{"compound": "Rb4Hg2O", "space_group": "C2/m", "method": "r²SCAN", "mean Bader basin volume (Rb) [Å³]": 35.5, "mean Bader basin volume (Hg) [Å³]": 52.5, "mean Bader basin volume (O) [Å³]": 22.6}
{"compound": "C4H4CuN4O6", "space_group": "Pmna", "method": "r²SCAN+rVV10 and HSE06", "strongest infrared line [cm-1]": 1497, "strongest infrared line's intensity [km/mol]": 1809, "total infrared intensity [km/mol]": 4981, "highest polar longitudinal frequency [cm-1]": 3215}
{"compound": "HfMnAu4", "space_group": "C2/m", "method": "r²SCAN", "net moment [μB/atom]": 0.74}
{"compound": "AgAuCuTaTe4", "space_group": "P222", "method": "r²SCAN", "lowest optical phonon at the zone centre (negative if imaginary) [cm⁻¹]": 38.50}
{"compound": "La3CoWO6S3", "space_group": "P6_3/m", "system": "substitutional F on the O site (F(O))", "method": "r²SCAN with HSE06 band edges", "remark": "further charges may be stable", "unpaired electrons (charge +1)": 0.00, "unpaired electrons (charge 0)": 1}
{"compound": "Sc2CoP", "space_group": "P2_1/m", "method": "r²SCAN", "unscreened plasma energy of free electrons [eV]": 2.24, "least unscreened plasma energy over polarisations [eV]": 1.25, "lowest plasmon [eV]": 16.30, "plasmonic quality −ε1/ε2 at 633 nm": 0.01, "sunlight absorbed by an opaque piece [%]": 45, "daylight through a 10 nm film [%]": 23}
{"compound": "aluminum nitride", "system": "defect pair of substitutional Zr on the Al site and a N vacancy (Zr(Al)–V(N))", "method": "HSE", "transition level above valence band (0/-1) [eV]": 4.21, "transition level below conduction band (0/-1) [eV]": 1.39, "transition level above valence band (-1/-2) [eV]": 4.84, "transition level below conduction band (-1/-2) [eV]": 0.76}
{"compound": "strontium metatantalate", "space_group": "P4/mmm", "method": "DD-RSH-CAM", "calculated band gap [eV]": 4.40, "measured": "SrTa2O6 (phase not stated): band gap 4.4 eV (powder)"}
{"compound": "LaNiP", "space_group": "P63/mmc", "method": "r²SCAN", "volume [Å³/atom]": 19.2}
{"compound": "BaN", "space_group": "Cmmm", "method": "r²SCAN+rVV10", "electrons outside the atoms per formula unit": 0.05}
{"compound": "BaSrPdAg", "space_group": "Amm2", "method": "r²SCAN", "phonon energy below which half of the resistivity at 77 K lies [meV]": 7.7}
{"compound": "Y8AsP3S4", "space_group": "R-3m", "method": "r²SCAN", "mean Bader charge (Y) [e]": 1.80, "mean Bader charge (As) [e]": -1.93, "mean Bader charge (P) [e]": -2.03, "mean Bader charge (S) [e]": -1.60}
{"compound": "Y4Ir2Cu", "space_group": "R-3m", "method": "r²SCAN", "calculated band gap with spin-orbit coupling [eV]": 0.00}
{"compound": "kieserite-type ZnSeO4·H2O", "method": "r²SCAN", "vibrational free energy (50 K) [meV/atom]": 127, "vibrational free energy (100 K) [meV/atom]": 125, "vibrational free energy (200 K) [meV/atom]": 116, "vibrational free energy (298 K) [meV/atom]": 102, "vibrational free energy (600 K) [meV/atom]": 27, "vibrational free energy (1000 K) [meV/atom]": -120}
{"compound": "Cu2InAlTe4", "space_group": "I-42m", "system": "substitutional Sn on the In site (Sn(In)), at the defect's most favorable μ limit", "method": "r²SCAN+rVV10 with HSE06 band edges", "formation energy with Fermi level in mid gap [eV]": 0.63}
{"compound": "TaNiSi2", "space_group": "Cmcm", "method": "PBEsol+DMFT", "largest lasting moment of a d shell in the paramagnet [μB]": 0.008, "largest instantaneous moment of a d shell [μB]": 0.959, "mass enhancement of the quasiparticles": 1.026}
{"compound": "trigonal SrMg2Sb2(10-11)/trigonal CaMg2Bi2(10-11) interface", "method": "r²SCAN+rVV10 with HSE06 band edges", "valence offset (film less substrate) [eV]": -0.884, "conduction offset (film less substrate) [eV]": -0.159}
{"compound": "amorphous B35Co56Si9", "method": "r²SCAN", "remark": "a learned potential made the glass", "harmonic heat capacity (500 K) [J/(g K)]": 0.581, "harmonic heat capacity (600 K) [J/(g K)]": 0.597}
{"compound": "skutterudite cobalt triphosphide", "system": "H at an interstitial site (H(i))", "method": "r²SCAN", "change of the cell's net moment with one H atom added [μB]": 1}
{"compound": "orthorhombic strontium cerate", "method": "r²SCAN", "rms displacement at 298 K (O, a) [Å]": 0.104, "rms displacement at 298 K (O, b) [Å]": 0.113, "rms displacement at 298 K (O, c) [Å]": 0.103}
{"compound": "Hf4AlGe", "space_group": "I422", "method": "r²SCAN", "bulk modulus [GPa]": 130}
{"compound": "Mn2Rh4Ir3", "space_group": "C2/m", "method": "r²SCAN", "plasma frequency [eV]": 3.04, "rms Fermi velocity [×10⁵ m/s]": 2.26, "resistivity times mean free path [×10⁻¹⁶ Ω m²]": 13.1, "lowest plasma frequency [eV]": 2.68, "highest plasma frequency [eV]": 3.34, "resistivity times mean free path along best axis [×10⁻¹⁶ Ω m²]": 10.8}
{"compound": "Tl2Se5", "space_group": "C2/m", "method": "r²SCAN+rVV10 shifted to the HSE06 gap", "calculated onset above band gap [eV]": 0.12, "onset of direct absorption at 10 per μm [eV]": 1.41, "direct absorption at 589 nm [per μm]": 34, "efficiency of an ideal solar cell 0.5 μm thick by direct absorption [%]": 21.8}
{"compound": "LaPdGeP", "space_group": "P4/nmm", "method": "rev-vdW-DF2", "remark": "doubtful: it includes the strain energy of another functional's geometry", "energy of formation [eV/atom]": -0.98}